monoclinic ZrO2 (space group P2_1/c), Al_Zr-Ca_Zr associate | HSE06 (remark: the host may rearrange around Al_Zr–Ca_Zr(+1); a lower state of Al_Zr–Ca_Zr(+1) may be missing) | defect magnetic moment μ in the q = +1 state: 2 μ_B
tetragonal Sr2Ca2P2O (space group I4/mmm), 600 K | r2SCAN | lattice contribution to the thermal conductivity parallel to a: 2.2 W m⁻¹ K⁻¹ | lattice thermal conductivity κ_l in the b direction: 2.2 W m⁻¹ K⁻¹ | lattice thermal conductivity along [001]: 1.8 W m⁻¹ K⁻¹
orthorhombic TiCoZn2 (space group Pmmn) | r2SCAN | ħω_p: 2.66 eV | root-mean-square Fermi velocity: 2.92 ×10⁵ m/s | interconnect figure of merit ρλ: 23.1 ×10⁻¹⁶ Ω m² | plasma frequency along the direction where it is lowest: 1.36 eV | maximum Drude plasma frequency: 3.32 eV | resistivity–mean free path product along the best axis: 15.7 ×10⁻¹⁶ Ω m²
tetragonal GdAg2 (space group I4/mmm) | r2SCAN | color coordinate L*: 78 | a* value: -2 | CIELAB b*: 2 | chroma (C*_ab): 3
cubic SrMoO3(110) (space group Pm-3m) | r2SCAN | work function φ: 3.7 eV
orthorhombic Ag3VSe2S2 (space group Cmm2), hole carriers | HSE06+SOC | peak thermoelectric power factor per relaxation time at 300 K for a thermopower magnitude of 100 μV/K or more: 13 ×10¹⁰ W/(m K² s)
monoclinic MnVTe3 (space group P2_1/m) | r²SCAN+rVV10 | 11 component of the elastic stiffness tensor in Voigt notation: 81.3 GPa | 12 component of the elastic stiffness tensor in Voigt notation: 29.2 GPa | 13 component of the elastic stiffness tensor in Voigt notation: 31.4 GPa | 22 component of the elastic stiffness tensor in Voigt notation: 85.3 GPa | 23 component of the elastic stiffness tensor in Voigt notation: 31.8 GPa | 33 component of the elastic stiffness tensor in Voigt notation: 72.9 GPa
tetragonal MgNi3Zn4 (space group P4/mmm) | r2SCAN | V_zz(Mg): 1.24 ×10²¹ V/m² | magnesium electric field gradient (EFG) asymmetry parameter: 0.00 | abs(C_Q) for Mg: 5.96 MHz | highest zero-field quadrupole resonance frequency of the Mg nuclei: 1.79 MHz | V_zz(Zn): 1.23 ×10²¹ V/m² | zinc electric field gradient (EFG) asymmetry parameter: 0.81
orthorhombic CaZn2 (space group Imma) | vdW-DF2 | E_f: -0.4 eV per atom; vs observed: formation enthalpy = -22.5 kcal/mol, or -0.325 eV/atom (298 K)
Ni5GeB2 (space group I4/mcm) | r2SCAN | B–B nearest-neighbor distance: 1.90 Å | nearest-neighbour Ni–B distance: 2.10 Å | nearest-neighbour Ni–Ge distance: 2.38 Å
orthorhombic WMoRuRh (space group Pmmm) | r2SCAN | ε″ (interband, 0.5 eV): 53 | ε″ (interband, 0.75 eV): 31 | ε″ (interband, 1 eV): 27 | ε″ (interband, 1.25 eV): 31 | ε″ (interband, 1.5 eV): 39 | ε″ (interband, 2 eV): 36
trigonal LaY3Al8 (space group P3m1) | r2SCAN | reflectance (λ = 450 nm): 59 % | reflectance (λ = 550 nm): 59 % | reflectance (λ = 633 nm): 58 % | reflectance (λ = 650 nm): 57 %
Sc6GaS4 (space group Cmcm) | r2SCAN | nearest-neighbour Sc–S distance: 2.51 Å | nearest-neighbour Sc–Ga distance: 2.77 Å
orthorhombic CdZnMnTe3 (space group Imm2) | r²SCAN+rVV10 | modulus of rigidity: 16 GPa | elastic modulus (E): 42 GPa
tetragonal La2Pt3GeSi4 (space group P-4m2) | r2SCAN | electron occupation of the 5d subshell per lanthanum atom: 2.3 | mean energy of the filled lanthanum 5d states measured from the Fermi level: -3.04 eV | electron occupation of the 4f subshell per lanthanum atom: 0.2 | mean energy of the filled lanthanum 4f states measured from the Fermi level: -2.21 eV | electron occupation of the 5d subshell per platinum atom: 8.9 | mean energy of the filled platinum 5d states measured from the Fermi level: -4.34 eV
CeMg2H7 (space group P41212) | r2SCAN | average net Bader charge per Ce atom: 1.81 e | average net Bader charge per Mg atom: 1.69 e | average net Bader charge per H atom: -0.74 e
Pnma TcP3(100) on C2/m Ga4GeO8(20-1) | r²SCAN+rVV10 | interface separation energy: 0.47 J/m2 | minimum atom–atom distance between film and substrate: 1.71 Å | interface dipole potential: -0.52 eV
trigonal La2Pd4InSn (space group P-3m1) | r2SCAN | electron occupation of the 5s subshell per indium atom: 1.2 | mean energy of the filled indium 5s states measured from the Fermi level: -5.98 eV | electron occupation of the 5p subshell per indium atom: 2.0 | mean energy of the filled indium 5p states measured from the Fermi level: -2.60 eV | electron occupation of the 5s subshell per tin atom: 1.4 | mean energy of the filled tin 5s states measured from the Fermi level: -7.79 eV
cubic MnGa4 (space group Im-3m), (001) plane strained biaxially by -1% | r2SCAN | V/N: 17 Å³/atom
L12 Pt3Sn (space group Pm-3m), Cu substituting for Sn, 12.5% Cu | r2SCAN | lattice parameter a: 4.005 Å | average bond length at the dopant site (12 nearest neighbors): 2.789 Å | ΔV_atom/V_atom: -1.500 %
tetragonal K5O2Cl (space group I4/mcm) | r2SCAN | electron effective mass in the ab plane: 0.51 m_e | electron effective mass m_e* along the c direction: 0.50 m_e
KEuPdO3 (space group C2/m), (001) surface, ending in K over O, from the bulk band edges | r2SCAN | surface ionisation energy: 2.4 eV
Y2Ni4AsP3 (space group P-4m2) | r2SCAN | 11 component of the elastic stiffness tensor in Voigt notation: 216 GPa | 12 component of the elastic stiffness tensor in Voigt notation: 105 GPa | 13 component of the elastic stiffness tensor in Voigt notation: 119 GPa | 33 component of the elastic stiffness tensor in Voigt notation: 232 GPa | 44 component of the elastic stiffness tensor in Voigt notation: 83.2 GPa | 66 component of the elastic stiffness tensor in Voigt notation: 54.0 GPa
CaPd12Sn3 (space group P4/mmm) | r2SCAN | resistivity–mean free path product along the worst axis: 33.6 ×10⁻¹⁶ Ω m²
orthorhombic BaMgSn2 (space group Pnma) | r2SCAN | free-carrier plasma energy without interband screening: 1.56 eV | minimum principal-axis bare plasma energy ħω_p,min: 0.86 eV | position of the lowest plasmon resonance: 10.90 eV | solar absorptivity of the opaque material: 49 % | daylight transmission at 10 nm thickness: 18 % | spectral width of the indefinite-permittivity range: 0.00 eV
monoclinic Ca2Cu2Ga3 (space group C2/m) | r2SCAN | reflectance (λ = 450 nm): 54 % | reflectance (λ = 550 nm): 62 % | reflectance (λ = 633 nm): 61 % | reflectance (λ = 650 nm): 61 %
tetragonal Sc2CoPt (space group P4/mmm) | r2SCAN | resistivity–mean free path product along the worst axis: 15.8 ×10⁻¹⁶ Ω m² | current spin polarization: 33 %
orthorhombic Sc7Co2S2 (space group Imm2) | r2SCAN | nearest-neighbour Sc–Co distance: 2.51 Å | nearest-neighbour Sc–S distance: 2.67 Å
glassy La20Al20O60, O_i defect | HSE06 (remark: this method missed its lab check; a learned potential made the glass) | standard deviation over sites of the vertical charge transition level above the VBM, charge +1 to 0: 0.26 eV | standard deviation over sites of the vertical charge transition level above the VBM, charge -1 to -2: 0.48 eV | standard deviation over sites of the vertical charge transition level above the VBM, charge -2 to -1: 0.06 eV
tetragonal V7Cr (space group I4/mmm) | PBEsol | softest optical mode frequency at q = 0 (negative if unstable): 152.8 1/cm
monoclinic BaSe2 (space group C2/c) | r²SCAN+rVV10 | mass density: 4.96 g/cm^3 | energy relative to competing phases: 11 meV per atom | crystal binding energy relative to isolated atoms: 4.18 eV per atom; vs observed: density = 4.94 g/cm³ (ThC2 type, X-ray diffraction)
monoclinic ScGaTi4Nb2O16 (space group P2) | r2SCAN | bulk modulus: 207 GPa